We ran r2SCAN with HSE06 band edges on substitutional P on the Si site in Bi$_2$Si$_3$O$_9$ [P6$_3$/m] and found that its ZPL for capture of a valence-band hole (initial charge state 0) is 3.94 eV, its lattice reorganization energy λ (h⁺ capture, initial q = 0) is 1.34 eV, its ⟨ħω⟩ (h⁺ capture, initial q = 0) is 54 meV, its lower limit on the Huang–Rhys factor for hole capture by a center of charge 0 is 24.7, its classical activation energy for non-radiative capture of a hole by the defect with charge 0 is 1.26 eV and its PL band maximum ħω_max for radiative capture of a VBM hole in charge state 0 is 2.60 eV. We ran r2SCAN with HSE06 band edges on N on Bi's site in Mg3BiN [Pm-3m] and found that its E$_{ZPL}$ (electron capture, initial charge +2) is 0.89 eV, its Franck–Condon relaxation energy on electron trapping by the +2 charge state is 0.26 eV, its mean phonon energy ħω for electron capture at q = +2 is 37 meV, its lower limit of the Huang-Rhys parameter for electron capture at q = +2 is 7.0, its classical barrier for nonradiative electron capture in the +2 charge state is 0.38 eV and its luminescence band maximum for radiative capture of an electron by the defect with charge +2 is 0.63 eV. We ran HSE06 on substitutional N on the O site in trigonal yttrium oxyfluoride and found that its E$_{ZPL}$ (electron capture, initial charge 0) is 4.13 eV, its Franck–Condon relaxation energy on electron trapping by the 0 charge state is 1.40 eV, its mean phonon energy ħω for electron capture at q = 0 is 49 meV, its lower limit of the Huang-Rhys parameter for electron capture at q = 0 is 28.5, its classical barrier for nonradiative electron capture in the 0 charge state is 1.34 eV and its luminescence band maximum for radiative capture of an electron by the defect with charge 0 is 2.74 eV. We ran r2SCAN with HSE06 band edges on substitutional Si on the vanadium site in indium vanadate-V and found that its E$_{ZPL}$ (electron capture, initial charge 0) is 2.11 eV, its Franck–Condon relaxation energy on electron trapping by the 0 charge state is 0.71 eV, its mean phonon energy ħω for electron capture at q = 0 is 57 meV, its lower limit of the Huang-Rhys parameter for electron capture at q = 0 is 12.4, its classical barrier for nonradiative electron capture in the 0 charge state is 0.69 eV and its luminescence band maximum for radiative capture of an electron by the defect with charge 0 is 1.40 eV.